We ran r2SCAN with HSE06 band edges on Mn on Li's site in beta-Li3TaO4 (C2/c) (site 8f at 0.18 0.38 0.36) and found that its E(0/−) - E_VBM is 5.53 eV, its E_CBM - E(0/−) is 0.69 eV, its E(−/3−) - E_VBM is 5.78 eV, its E_CBM - E(−/3−) is 0.43 eV, its E(3−/4−) - E_VBM is 5.85 eV and its E_CBM - E(3−/4−) is 0.36 eV.